DFT results

[r2SCAN] Sc5PdCu4 (P4/mmm): interband ε2 at 3 eV = 7.1, interband ε2 at 5 eV = 9.2
[r2SCAN] Ti4FeRh5 (P4/mmm): interband ε2 at 3 eV = 23, interband ε2 at 5 eV = 11
[r2SCAN] TiRhGe (P-62m): interband ε2 at 3 eV = 18, interband ε2 at 5 eV = 9.2
[r2SCAN] ZrPt2Cu2 (C2/m): interband ε2 at 0.5 eV = 28, interband ε2 at 0.75 eV = 21, interband ε2 at 1 eV = 23, interband ε2 at 1.25 eV = 27, interband ε2 at 1.5 eV = 23, interband ε2 at 2 eV = 21
[r2SCAN] Ti3Nb3Al2 (Pmmm): interband ε2 at 3 eV = 18, interband ε2 at 5 eV = 8.1
[r2SCAN] YAgGe2 (P4/mmm): interband ε2 at 3 eV = 11, interband ε2 at 5 eV = 6.2
[r2SCAN] LuRuB2 (Pnma): interband ε2 at 3 eV = 14, interband ε2 at 5 eV = 9.9
[r2SCAN] La4N2BrCl (P-6m2): interband ε2 at 3 eV = 1.7, interband ε2 at 5 eV = 5.8
[r2SCAN] URuAl (P-62m): interband ε2 at 3 eV = 20, interband ε2 at 5 eV = 9.6
[r2SCAN] La3Pd2PtSn3 (P-62m): interband ε2 at 0.5 eV = 14, interband ε2 at 0.75 eV = 19, interband ε2 at 1 eV = 28, interband ε2 at 1.25 eV = 26, interband ε2 at 1.5 eV = 29, interband ε2 at 2 eV = 22
[r2SCAN] Au3In2Sn2 (C2/m): interband ε2 at 0.5 eV = 111, interband ε2 at 0.75 eV = 87, interband ε2 at 1 eV = 55, interband ε2 at 1.25 eV = 42, interband ε2 at 1.5 eV = 37, interband ε2 at 2 eV = 20
[r2SCAN] Rh2PdSn2 (P4/mbm): interband ε2 at 3 eV = 8.1, interband ε2 at 5 eV = 8.4
[r2SCAN] ScHf2Ru3 (P-3m1): interband ε2 at 0.5 eV = 16, interband ε2 at 0.75 eV = 11, interband ε2 at 1 eV = 5.3, interband ε2 at 1.25 eV = 7.9, interband ε2 at 1.5 eV = 20, interband ε2 at 2 eV = 20
[r2SCAN] Hf3O (R-3c): interband ε2 at 0.5 eV = 36, interband ε2 at 0.75 eV = 31, interband ε2 at 1 eV = 32, interband ε2 at 1.25 eV = 28, interband ε2 at 1.5 eV = 26, interband ε2 at 2 eV = 17
[r2SCAN] TaRu2 (Cmmm): interband ε2 at 3 eV = 28, interband ε2 at 5 eV = 16
[r2SCAN+rVV10] Ag2AuSiSe4 (I-42m): interband ε2 at 3 eV = 3.9, interband ε2 at 5 eV = 6.9
[r2SCAN+rVV10] CaPdBi3 (Amm2): interband ε2 at 0.5 eV = 105, interband ε2 at 0.75 eV = 69, interband ε2 at 1 eV = 43, interband ε2 at 1.25 eV = 35, interband ε2 at 1.5 eV = 26, interband ε2 at 2 eV = 20
[r2SCAN] BaNi4Si12 (Im-3): interband ε2 at 0.5 eV = 101, interband ε2 at 0.75 eV = 81, interband ε2 at 1 eV = 60, interband ε2 at 1.25 eV = 40, interband ε2 at 1.5 eV = 26, interband ε2 at 2 eV = 25
[r2SCAN] Zr2SeS2 (C2/m): interband ε2 at 0.5 eV = 6.8, interband ε2 at 0.75 eV = 8.0, interband ε2 at 1 eV = 18, interband ε2 at 1.25 eV = 19, interband ε2 at 1.5 eV = 14, interband ε2 at 2 eV = 4.8
[r2SCAN] VNi6Sn (P4/mmm): interband ε2 at 3 eV = 14, interband ε2 at 5 eV = 6.6
[r2SCAN] Sc4As2SeS (P2/m): interband ε2 at 0.5 eV = 4.1, interband ε2 at 0.75 eV = 2.6, interband ε2 at 1 eV = 1.5, interband ε2 at 1.25 eV = 1.2, interband ε2 at 1.5 eV = 2.2, interband ε2 at 2 eV = 5.0
[r2SCAN] Ca5Ag2Ga (I4/mcm): interband ε2 at 0.5 eV = 68, interband ε2 at 0.75 eV = 47, interband ε2 at 1 eV = 35, interband ε2 at 1.25 eV = 27, interband ε2 at 1.5 eV = 17, interband ε2 at 2 eV = 9.5
[r2SCAN] Nd3Ga (Pm-3m): interband ε2 at 3 eV = 10, interband ε2 at 5 eV = 8.4
[r2SCAN] Zr2NiGeSi (C2/m): interband ε2 at 0.5 eV = 43, interband ε2 at 0.75 eV = 29, interband ε2 at 1 eV = 24, interband ε2 at 1.25 eV = 23, interband ε2 at 1.5 eV = 22, interband ε2 at 2 eV = 21